At the AMSET without the carriers' screening of phonons (r2SCAN's bands fitted to HSE06's, with spin-orbit coupling) level, Cd3O2S (Cc) shows an AMSET electron drift mobility at T = 600 K of 114 cm2/V·s, a maximum n-type power factor at 600 K (AMSET) of 3.7 μW/(cm K²), a S (AMSET, n_e = 10¹⁹ cm⁻³, T = 600 K) of -163 uV/K, a maximum figure of merit zT under electron doping at 600 K using an assumed lattice thermal conductivity of 0.19, a second-best-axis μ_n at 600 K computed with AMSET of 114 cm2/V·s and a Fröhlich scattering rate for electrons in the pristine material at 600 K of 78.4 per ps.